DFT results

| crystal | space group | functional | colour CIELAB (L*) | colour CIELAB (a*) | colour CIELAB (b*) | colour CIELAB (C*) |
|---|---|---|---|---|---|---|
| perovskite-type BRh$_{3}$Sm | - | DFT-r2SCAN | 78 | 2 | -6 | 6 |
| platinum boride (Pt$_{2}$B) | No. 70 | DFT-r2SCAN | 80 | 1 | 8 | 8 |
| ZrAl$_{2}$ intermetallic | No. 194 | DFT-r2SCAN | 79 | 0.00 | 1 | 1 |
| lanthanum iridium selenide (La$_{4}$Ir$_{2}$Se) | No. 166 | r²SCAN+rVV10 | 61 | 5 | -10 | 11 |
| BaPdZnIn intermetallic | No. 160 | DFT-r2SCAN | 84 | -9 | 31 | 32 |
| strontium gallium tin silicide (Sr$_{3}$Ga$_{2}$SnSi) | No. 44 | DFT-r2SCAN | 72 | -3 | -3 | 4 |
| Y$_{3}$RuRh$_{2}$ intermetallic | No. 123 | DFT-r2SCAN | 72 | 4 | 7 | 8 |
| Pd$_{3}$AuGa$_{4}$ intermetallic | No. 146 | DFT-r2SCAN | 83 | -1 | 4 | 4 |
| calcium iridium boride (CaIr$_{3}$B$_{2}$) | No. 191 | DFT-r2SCAN | 73 | -2 | 2 | 3 |
| Zr$_{6}$CoNi intermetallic | No. 38 | DFT-r2SCAN | 82 | -2 | 3 | 3 |
| calcium palladium germanide (Ca$_{2}$Pd$_{6}$Ge) | No. 166 | DFT-r2SCAN | 79 | -1 | -1 | 2 |
| Sc$_{2}$PtAu$_{6}$ intermetallic | No. 12 | DFT-r2SCAN | 76 | -1 | 3 | 3 |
| Cu3MnSe4 | P-43m | DFT-r2SCAN | 57 | -13 | 0.00 | 13 |
| scandium molybdenum carbide (Sc$_{3}$MoC$_{3}$) | No. 63 | DFT-r2SCAN | 70 | 3 | 4 | 5 |
| Ba$_{3}$Rh$_{4}$Zn$_{2}$ intermetallic | No. 12 | DFT-r2SCAN | 76 | 3 | 0.00 | 3 |
| titanium palladium antimonide (Ti$_{2}$Pd$_{9}$Sb) | No. 123 | DFT-r2SCAN | 84 | -1 | 3 | 3 |